Calculated properties

Calculations on YBiOS2 in P4/nmm with r²SCAN+rVV10 yield a convex hull distance ΔE_hull of 56 meV/atom, a cohesion energy of 5.13 eV/atom, a density of 5.91 g/cm3 and a formation energy with SOC of -1.898 eV/atom.
Calculations on C40H24CuN6O6 in P-1 with r²SCAN+rVV10 yield a convex hull distance ΔE_hull of 427 meV/atom, a cohesion energy of 5.30 eV/atom and a density of 1.53 g/cm3.